ZrMo2O8 (C2/c) / a photodiode's simulation (drift-diffusion, with HSE06's gap and AMSET on r2SCAN's bands) / photodiode f_3dB 2.38 GHz / bandwidth-efficiency product 2.38 GHz / photodiode saturation current density 341.1 A/cm² / quantum efficiency under 193 nm illumination 100 %